Task: estimate the DFT-r2SCAN result for CaRuF5 (calcium ruthenium fluoride) (space group P2_1/c).
Answer: distance to the next valence band of its spin 0.00 eV

Q: What does r2SCAN+rVV10 give for Rb2Cu2PuSe4 (rubidium copper plutonium selenide) (space group C2/m)?
A: The distance to the next valence band of its spin is 0.05 eV.